DFT results

formula, symmetry, theory, result
rubidium hexaiodopalladate, "Fm3̄m, cubic", DFT-HSE06, calculated band gap 0.38 eV
NiPtZnIn, F-43m, DFT-r2SCAN, mean Bader charge (Ni) -0.10 e; mean Bader charge (Pt) -1.11 e; mean Bader charge (Zn) 0.48 e; mean Bader charge (In) 0.73 e